DFT results

According to r2SCAN with HSE06 band edges, an aluminum substitutional on zinc (Al_Zn) in F5RhZn in C2/c, No. 15 (remark: further charges may be stable) has a PL band width W(300 K) for hole capture by the 0 state of 0.55 eV.

At the the RPA on formation and cohesion (on r2SCAN's orbitals) level, CaCoIn5 in P4/mmm, No. 123 (remark: from fcc In) shows a formation energy in the random phase approximation of -0.19 eV per atom.

At the DFT (r2SCAN) level, Ga8Rh3Y3 in Immm, No. 71 shows an elastic stiffness C44 of 51.5 GPa, an elastic stiffness C55 of 76.1 GPa and an elastic stiffness C66 of 55.6 GPa.

At the DFT (r2SCAN) level, TiBr2 (titanium dibromide) in P-3m1, No. 164 shows an atomization energy per atom of 3.82 eV per atom.

According to r2SCAN+rVV10, ordered Ca3Sb0.5As1.5 in Cmc21, No. 36 (remark: has imaginary modes; without LO-TO splitting) has a highest optical phonon frequency at Γ of 257 1/cm.

At the DFT (r2SCAN) level, AgCu2Pd4 in R-3m, No. 166 (remark: metallic, and in good metals electrons carry most of the heat) shows a K/G of 3.21, a longitudinal wave speed cL of 4.61 km/s, a sound velocity vT (shear mode) of 2.16 km/s, a vm of 2.43 km/s, a Debye temperature TD of 298 K and a glass limit of κ_lat of 0.84 W/(m K).

At the r2SCAN+rVV10 level, Cl6InKSn in P312, No. 149 shows an E_hull of 38 meV per atom, an E_coh of 3.21 eV per atom, a ρ of 2.94 g cm⁻³ and a heat of formation with spin-orbit effects included of -1.545 eV per atom.

At the DFT (r2SCAN) level, CaLaMg in I4mm shows a Ca-3d N(EF) per eV per Ca atom of 0.50, a La-5d N(EF) per eV per La atom of 1.81 and a La-4f N(EF) per eV per La atom of 0.12.

At the r2SCAN+rVV10 level, Cl2GdH in P63/mmc, No. 194 shows a principal component of the electric field gradient at the gadolinium site of 12.8 ×10²¹ V/m², an EFG asymmetry (Gd) of 0.00, a Gd NQCC (absolute value) of 393 MHz, a highest pure quadrupole resonance frequency of gadolinium of 196 MHz, a principal component of the electric field gradient at the hydrogen site of -0.54 ×10²¹ V/m² and an EFG asymmetry (H) of 0.00.

At the DFT (r2SCAN) level, Fe2Ge2Mn2TaV in P-4m2, No. 115 shows a ρ of 9.05 g cm⁻³.

According to HSE06+SOC, conduction-band electrons in As4SiSnZn2 in I-4, No. 82 has a maximum PF/τ at 300 K of 12 ×10¹⁰ W/(m K² s), a maximum PF/τ at 600 K of 44 ×10¹⁰ W/(m K² s) and a maximum PF/τ at 900 K of 83 ×10¹⁰ W/(m K² s).

According to r2SCAN+rVV10 with HSE06 band edges, the W2B(101)/AlN(11-20) interface (remark: this method failed a lab check: a barrier's change between two metals on one substrate) has an electron Schottky barrier of 2.46 eV and a hole Schottky barrier of 3.19 eV.

According to DFT (r2SCAN), Cu5Pt6 in P1, No. 1 has an E_f of -0.13 eV per atom.

According to DFT-PBEsol, Al2FeSc6 in P-62m, No. 189 has a density of states within about 0.2 eV of the Fermi energy of 1.254 states/eV per atom.

According to DFT (r2SCAN), La3AgSi2 in Pnma has a La-5d N(EF) per eV per La atom of 0.54, a La-4f N(EF) per eV per La atom of 0.051, an Ag-4d N(EF) per eV per Ag atom of 0.037 and a Si-3p N(EF) per eV per Si atom of 0.13.

According to DFT (r2SCAN), Ca4GaNi in C2/c, No. 15 has a saturation magnetization of 0.020 T and a spin polarization at the Fermi level of 9 %.